First-principles data

| Crystal | Symmetry | Functional | Result |
|---|---|---|---|
| La6As5S | No. 12 | r2SCAN+rVV10 | field gradient Vzz (S) 0.03 ×10²¹ V/m² |
| CaNi5As3 | No. 63 | r²SCAN | field gradient Vzz (Ca) -0.20 ×10²¹ V/m²; field gradient's asymmetry (Ca) 0.00; quadrupole coupling size (Ca) 0.194 MHz; highest NQR line (Ca) 0.042 MHz |
| Ba10Sr6Ca | P-31m | r²SCAN | field gradient Vzz (Sr) -2.06 ×10²¹ V/m²; field gradient's asymmetry (Sr) 0.64; quadrupole coupling size (Sr) 15.2 MHz; highest NQR line (Sr) 2.44 MHz; field gradient Vzz (Ca) -1.21 ×10²¹ V/m²; field gradient's asymmetry (Ca) 0.99 |
| Y5Ni2As | No. 140 | r²SCAN | field gradient Vzz (Ni) -3.25 ×10²¹ V/m²; field gradient's asymmetry (Ni) 0.95; quadrupole coupling size (Ni) 12.7 MHz; highest NQR line (Ni) 7.26 MHz; field gradient Vzz (As) 0.60 ×10²¹ V/m²; field gradient's asymmetry (As) 0.00 |